Calculated properties

Formula, Space group, Functional, DOS at the Fermi level [per eV per atom]
La₃Cu₄Ag₂, "C2/m, monoclinic", r²SCAN, 0.63
Ba₂PdS₃, "Immm, orthorhombic", r²SCAN+rVV10, 0.31
9R Cu, -, r²SCAN, 0.29
SrAuZn₂Al, "I4mm, tetragonal", r²SCAN, 0.47
La₂Pt₃ZnGe₄, "P-4m2, tetragonal", r²SCAN, 0.36
Sc₂Rh₃Sn, "P-3m1, trigonal", r²SCAN, 0.72
BaRu₄Sb₁₂, "Im-3, cubic", r²SCAN, 0.38
Zr₂Rh₄In₃, "C2/m, monoclinic", r²SCAN, 0.30
C12A7 electride (Ca₆Al₇O₁₆), -, r²SCAN, 0.075
SrMg3Pd2, P6/mmm, r²SCAN, 0.50
MgTi₅Co₆, "Immm, orthorhombic", r²SCAN, 0.35
Y₄Rh₃Ag, "P4/mmm, tetragonal", r²SCAN, 0.53
Sc₄Ag₂GaAl, "R-3m, rhombohedral", r²SCAN, 0.57
TiNb₃C₂As₂, "P3m1, trigonal", r²SCAN, 0.26
Mn₂Ni₃Al, "P-3m1, trigonal", r²SCAN, 0.72
AuSe₂, "Pma2, orthorhombic", r²SCAN, 0.042